Computed values

crystal  space group  theory  remark  result
ZnCuTeF  P4/nmm, #129  PBEsol  -  cell volume V (Z = 2) 127.7 Å³; volume per atom 15.96 Å³
La2VTe5  P4/mmm, #123  r²SCAN+rVV10  -  conventional cell volume 242.5 Å³; number of formula units Z 1
CuIn3P2S2  P-4m2, #115  r²SCAN  -  unit cell volume (8 atoms) 187.7 Å³
Zr2CuGa3  Cm, #8  r²SCAN  -  cell volume 201.8 Å³; number of atoms in the cell 12
In2GaAlAs4  Cm, #8  PET-OMat-S (machine-learned potential)  -  unit-cell volume 425.8 Å³; number of formula units Z 2; volume per atom 26.61 Å³
CoCu  Pm-3m, #221  PBEsol  -  unit cell volume (Z = 1) 21.73 Å³
ordered Zr0.5Ti0.5O  P-6, #174  PBE  -  cell volume 141.4 Å³; number of atoms in the cell 12; volume per atom 11.78 Å³
rock-salt CdTe  Fm-3m  BLYP  -  unit-cell volume (Z = 4) 242.3 Å³
TiAlCo4  F-43m, #216  PBE  -  cell volume V (24 atoms) 290.0 Å³
Na6CrFeSi2C2O14  Pm, #6  PBEsol  not the ground state  volume of the unit cell (26 atoms) 300.3 Å³
Ag2Se  Pn-3m, #224  r²SCAN  -  cell volume (Z = 2) 179.9 Å³
CsAuF6  R-3m, #166  LDA  -  unit cell volume (hexagonal axes) 381.7 Å³; number of formula units Z 3; volume per atom 15.90 Å³
Li2CuAl  F-43m, #216  PBE  -  conventional cell volume (16 atoms) 221.6 Å³
Ni3Al2Si4  P-3m1  r²SCAN  -  unit cell volume (Z = 1) 120.6 Å³; volume per atom 13.40 Å³
Cr3Al2C2  Cmmm, #65  PET-OMat-S (machine-learned potential)  not the ground state  cell volume 157.2 Å³; number of formula units Z 2
Sc2Mn12GaGe11  P-6m2, #187  r²SCAN  -  unit-cell volume (Z = 1) 370.0 Å³
Mn2Pd9Te  P4/mmm, #123  r²SCAN  -  conventional cell volume 185.5 Å³; number of formula units Z 1
InPb  Fddd, #70  HSE06  -  volume of the unit cell 465.0 Å³; number of formula units Z 8
GaB2N2As  P3m1, #156  r²SCAN  -  cell volume 62.55 Å³; number of atoms in the cell 6; volume per atom 10.43 Å³
TiNi3AlGa  Pmm2, #25  PET-OMat-S (machine-learned potential)  doubtful  unit cell volume (Z = 1) 75.79 Å³; volume per atom 12.63 Å³
Sc5Ga3N8  Pmmm, #47  r²SCAN  -  unit cell volume 171.9 Å³; number of formula units Z 1; volume per atom 10.74 Å³
Gd3CSe2F  P63/mmc  PBE  -  volume of the unit cell 287.1 Å³; number of formula units Z 2; volume per atom 20.51 Å³
MnAu2F8  P21/c, #14  r²SCAN+U  -  conventional cell volume (Z = 2) 324.5 Å³; volume per atom 14.75 Å³
Bi2Mn2O7  Fd-3m, #227  r²SCAN  -  volume of the conventional unit cell (Z = 8) 1038 Å³